Computed values

orthorhombic MgVO3 [Cmcm] was studied in DFT (r2SCAN), where its net magnetic moment μ equals 0.2 Bohr magnetons per atom. monoclinic Mn6ZnSn [Pm] was studied in HISS (remark: doubtful: the cells may be in different spin or electronic states, so their differences needn't come from the stated change), where its net magnetic moment μ equals 0.1 Bohr magnetons per atom. Within MVS, VZrPt2S8 [P3m1] (at 1.5 GPa) is found to have a net magnetic moment μ of 0.1 Bohr magnetons per atom. tetragonal Mn2PtPdNi2 [P4/mmm] (at a pressure of 2 GPa) was studied in DFT-LDA, where its net magnetic moment μ equals 1.3 Bohr magnetons per atom. orthorhombic Cu2GaAlO4 [Pbcn] was studied in hybrid DFT (HSE06), where its net magnetic moment μ equals 0.0 Bohr magnetons per atom. Within DFT (r2SCAN), trigonal Tm8C3S6 [P-31m] (remark: 4f moments left out) is found to have a net magnetic moment μ of 0.0 Bohr magnetons per atom. cubic Sr2MnFeO6 [Fm-3m] was studied in r2SCAN+U, where its net magnetic moment μ equals 0.7 Bohr magnetons per atom. tetragonal MnRu4Al5 [P4/mmm] was studied in DFT (r2SCAN), where its net magnetic moment μ equals 0.0 Bohr magnetons per atom. Within LDA (VWN), ScNbMnFe [P42/mmc] (+3% biaxial strain in the (001) plane) is found to have a net magnetic moment μ of 0.1 Bohr magnetons per atom. monoclinic SrLaMgTaO6 [P21] was studied in hybrid DFT (HSE06), where its net magnetic moment μ equals 0.0 Bohr magnetons per atom. Within PBEsol+SOC, monoclinic Cu3In2FeS6 [C2] (remark: not the ground state) is found to have a net magnetic moment μ of 0.3 Bohr magnetons per atom.